Simulation summary

Compound & Space group & Theory & Result \\
\hline
Au3NbSeS3 & R3m & DFT (PBE) & cell volume (hexagonal axes, 24 atoms) 648.8 Å³ \\
PtCu$_{3}$ & #25 & PET-OMat-S (machine-learned potential) & cell volume 51.83 Å³; number of formula units Z 1 \\
NiMn2Cl6 & P-1 & r2SCAN+U & cell volume (Z = 2) 389.2 Å³; volume per atom 21.62 Å³ \\
TaMoN & P4/nmm & MACE-MPA-0 (machine-learned potential) & cell volume 73.50 Å³; number of atoms in the cell 6 \\